Q: What does DFT (r2SCAN) give for FeGa2Se4 (I-4)?
A: The modulus of rigidity (G) is 17.4 GPa, the elastic modulus (E) is 45.8 GPa, the Poisson's ratio is 0.32, the mass density is 4.96 g/cm3, the bulk modulus is 41.3 GPa and the universal anisotropy index A^U is 4.6.

Q: What does DFT (r2SCAN) give for Mg2Au8Al (Immm)?
A: The modulus of rigidity (G) is 27.0 GPa, the elastic modulus (E) is 75.2 GPa, the Poisson's ratio is 0.39, the mass density is 14.2 g/cm3, the bulk modulus is 118 GPa and the universal anisotropy index A^U is 0.72.

Task: estimate the DFT (r2SCAN) result for V3W2Si3 (Ibam).
Answer: modulus of rigidity (G) 143 GPa, elastic modulus (E) 358 GPa, Poisson's ratio 0.25, mass density 9.38 g/cm3, bulk modulus 243 GPa and universal anisotropy index A^U 0.07

Q: What does r2SCAN+U give for Li2Ni23O24 (R-3m)?
A: The modulus of rigidity (G) is 105 GPa and the elastic modulus (E) is 269 GPa.

As measured, Cu2SiSe3 (Cc) has a density of 5.237 g/cm³ (β, monoclinic, X-ray density).
Task: estimate the DFT (r2SCAN) result for Cu2SiSe3 (Cc).
Answer: modulus of rigidity (G) 31.7 GPa, elastic modulus (E) 82.9 GPa, Poisson's ratio 0.31, mass density 5.25 g/cm3, bulk modulus 71.8 GPa and universal anisotropy index A^U 0.73

Q: What does DFT (r2SCAN) give for MgTaSn (P4/nmm)?
A: The modulus of rigidity (G) is 37.3 GPa, the elastic modulus (E) is 98.5 GPa, the Poisson's ratio is 0.32, the mass density is 8.54 g/cm3, the bulk modulus is 91.5 GPa and the universal anisotropy index A^U is 3.5.

Task: estimate the DFT (r2SCAN) result for CaAg2HfF8 (Pmmm).
Answer: modulus of rigidity (G) 28.1 GPa, elastic modulus (E) 75.3 GPa, Poisson's ratio 0.34, mass density 5.87 g/cm3, bulk modulus 78.0 GPa and universal anisotropy index A^U 0.81

Q: What does DFT (r2SCAN) give for BaTm2ZnO5 (Pnma)?
A: The modulus of rigidity (G) is 74.9 GPa, the elastic modulus (E) is 192 GPa, the Poisson's ratio is 0.28, the mass density is 8.62 g/cm3, the bulk modulus is 147 GPa and the universal anisotropy index A^U is 0.65.

Q: What does DFT (r2SCAN) give for VFe4Co (P4/mmm)?
A: The modulus of rigidity (G) is 95.5 GPa, the elastic modulus (E) is 240 GPa, the Poisson's ratio is 0.26, the mass density is 7.78 g/cm3, the bulk modulus is 166 GPa and the universal anisotropy index A^U is 0.23.

Task: estimate the DFT (r2SCAN) result for Rh3Sn (Pm-3m).
Answer: modulus of rigidity (G) 73 GPa and elastic modulus (E) 197 GPa

Q: What does DFT (r2SCAN) give for NaSrS (P4/nmm)?
A: The modulus of rigidity (G) is 16 GPa and the elastic modulus (E) is 40 GPa.

Task: estimate the r2SCAN+rVV10 result for C6H8F5NS (P-1).
Answer: modulus of rigidity (G) 5.7 GPa, elastic modulus (E) 14.9 GPa, Poisson's ratio 0.32, mass density 1.80 g/cm3, bulk modulus 13.6 GPa and universal anisotropy index A^U 1.9

Task: estimate the DFT (r2SCAN) result for LaEr3S6 (P21/m).
Answer: modulus of rigidity (G) 37.9 GPa, elastic modulus (E) 97.9 GPa, Poisson's ratio 0.29, mass density 5.89 g/cm3, bulk modulus 78.1 GPa and universal anisotropy index A^U 0.21

Q: What does DFT (r2SCAN) give for Ba2DyCu2CoO7 (Pmmm)?
A: The modulus of rigidity (G) is 62 GPa and the elastic modulus (E) is 158 GPa.

Q: What does DFT (r2SCAN) give for AlGeS (R-3m)?
A: The modulus of rigidity (G) is 21 GPa and the elastic modulus (E) is 51 GPa.

Q: What does DFT (r2SCAN) give for CaTi2Pt2 (I4/mmm)?
A: The modulus of rigidity (G) is 43.2 GPa, the elastic modulus (E) is 116 GPa, the Poisson's ratio is 0.34, the mass density is 8.70 g/cm3, the bulk modulus is 123 GPa and the universal anisotropy index A^U is 0.10.